First-principles data

La2FeTiSiN3 in P21/m by r2SCAN => magnetic moment 0.00 μB/atom
SrCaRh$_{2}$N$_{2}$ in P$\bar{4}$m2 by r2SCAN => unscreened plasma energy of free electrons 5.17 eV, least unscreened plasma energy over polarisations 2.26 eV, lowest plasmon 10.78 eV, plasmonic quality −ε1/ε2 at 633 nm 0.65, sunlight absorbed by an opaque piece 42 %
lanthanum hafnate (110) (Fd$\bar{3}$m) on a lanthanum gallate (001) (Pnma) substrate by r2SCAN+rVV10 => work of separation 1.07 J/m², shortest distance across 2.03 Å, interface dipole -0.59 eV
CuMnSe$_{2}$ in P1 by r2SCAN => magnetisation 0.58 T, spin polarisation at Fermi level 92 %
CaZnSn in P63/mmc by r2SCAN (remark: metallic, and in good metals electrons carry most of the heat) => bulk over shear modulus 1.28, longitudinal sound speed 4.38 km/s, transverse sound speed 2.71 km/s, mean sound speed 2.99 km/s, Debye temperature 304 K, minimum lattice thermal conductivity 0.64 W/(m K)
Ba$_{3}$CoRu$_{2}$O$_{9}$ in Cmcm by r2SCAN+U => highest phonon frequency 736 cm-1, mean phonon frequency 301 cm-1, Debye temperature of the mean phonon frequency 577 K, widest phonon gap 17 cm-1, zero point energy 55.9 meV/atom, isochoric specific heat at 298 K 0.374 J/(g K)
YGaGe in P3m1 by r2SCAN => shear modulus 47.4 GPa, Young's modulus 118 GPa, Poisson ratio 0.24, density 6.09 g/cm³, hydrostatic bulk modulus 71.9 GPa, universal anisotropy index 1.0
ZrInBi in P4/nmm by r2SCAN+rVV10 => plasma frequency 4.11 eV, rms Fermi velocity 6.31 ×10⁵ m/s, resistivity times mean free path 18.8 ×10⁻¹⁶ Ω m², lowest plasma frequency 3.39 eV, highest plasma frequency 4.42 eV, resistivity times mean free path along best axis 16.2 ×10⁻¹⁶ Ω m²
Sc$_{2}$In$_{2}$GaN$_{5}$ in R$\bar{3}$m by PBEsol => lowest optical phonon at the zone centre (negative if imaginary) 77.96 cm⁻¹, mean electronic relative permittivity 9.390, long-wavelength refractive index (mean over directions) 3.064, birefringence (extraordinary less ordinary index) -0.063
SrGdAuTe$_{2}$Se in Cmcm by r2SCAN+rVV10 => volume 28.4 Å³/atom
Ba$_{3}$Ga$_{2}$HfO$_{8}$ in P$\bar{3}$m1 by r2SCAN => quadrupole coupling size (Hf) 480 MHz, highest NQR line (Hf) 103 MHz
LiBeP in P4/nmm, point defect Mg$_{\mathrm{Li}}$, in the growth environment that most promotes this defect by r2SCAN with HSE06 band edges => formation energy with Fermi level in mid gap 0.58 eV
La$_{8}$InGa$_{2}$ in C2/m by r2SCAN => interband ε2 (3 eV) 9.3, interband ε2 (5 eV) 4.6
CsH2PO2 in Pnma by HSE06 => calculated least direct gap 6.84 eV, calculated band gap with spin-orbit coupling 6.74 eV
La2NCl2F in Ibam by r2SCAN => electron mass (along a) 0.63 m_e, electron mass (along c) 0.63 m_e, electron mass (along b) 1.1 m_e
RbCo$_{2}$As$_{2}$ in I4/mmm by r2SCAN => magnetic moment 0.00 μB/atom
C$_{17}$H$_{12}$FNO$_{3}$ in P2$_{1}$ by HSE06 => calculated least direct gap 3.71 eV, calculated band gap with spin-orbit coupling 3.63 eV
MgCd2S3 in P3m1, Ga substituting for Cd (site 4 of 4), 1 in 12 by PBEsol (remark: doubtful) => substitution energy 0.81 eV
FeVO$_{4}$ in Pnc2 by r2SCAN+U => energy above hull 33 meV/atom, density 4.70 g/cm³ [experimental value: FeVO4 (P-1): density = 3.68 g/cm³]
NiPtF$_{6}$ in R$\bar{3}$, for T = 300 K by r2SCAN+U => cubic forces at classical thermal displacements percent of harmonic 17, four phonon percent of heat carrying phonons scattering 7, tunnelling percent of conductivity 3
Sr$_{3}$Ga$_{2}$P$_{4}$ in C2/c, point defect C$_{\mathrm{P}}$, Wyck. 8f, x/a = 0.16, y/b = 0.08, z/c = 0.58 by r2SCAN with HSE06 band edges => unpaired electrons (charge +2) 1, unpaired electrons (charge +1) 0.00, unpaired electrons (charge 0) 1, unpaired electrons (charge -1) 0.00
Cd$_{4}$BeTe$_{5}$ in I$\bar{4}$ by HSE06 + spin-orbit coupling => undoped Seebeck coefficient (a, 900 K) -563 μV/K, undoped Seebeck coefficient (c, 900 K) -582 μV/K
perovskite PrGaO$_{3}$ by r2SCAN (remark: without LO-TO splitting) => highest zone-center phonon 701 cm-1
CaBiPuO6 in P-31c by r2SCAN+U => sizes of spin moments (with spin-orbit coupling, Pu) 1.15 μB